First-principles data

Formula	Space group	Method	Result
CdMg	Pmma	PET-OMAD-S (machine-learned potential)	cell volume 81.91 Å³; number of formula units Z 2; volume per atom 20.48 Å³
Mo₈TaTi₃	Immm	PET-OMat-S (machine-learned potential)	conventional cell volume (24 atoms) 383.9 Å³